Ga4 Mn1 S8 Zn1 (P-4) by r2SCAN meta-GGA => spacing between the uppermost valence band and the next one of like spin 0.04 eV
Bi2 Fe1 O6 Y1 (R3) by r2SCAN+U => spacing between the uppermost valence band and the next one of like spin 0.02 eV
Mn3 S8 Sc3 (C2/m) by r2SCAN meta-GGA => spacing between the uppermost valence band and the next one of like spin 0.08 eV
Pr2NiO4 (I4/mmm) by r2SCAN+U => spacing between the uppermost valence band and the next one of like spin 0.65 eV
O12 Tb5 V2 (P-1) by r2SCAN+U => spacing between the uppermost valence band and the next one of like spin 1.07 eV
Ga1 Ir1 O6 Y1 (P-31c) by r2SCAN meta-GGA => spacing between the uppermost valence band and the next one of like spin 0.05 eV
CuCrTiS4 (Cm) by r2SCAN meta-GGA => spacing between the uppermost valence band and the next one of like spin 0.12 eV
Ga4 Li1 O8 V1 (C2/m) by r2SCAN+U => spacing between the uppermost valence band and the next one of like spin 0.10 eV